- In4GaPAs4 [Imm2]: r2SCAN+rVV10 volume per atom 26.4 Å³/atom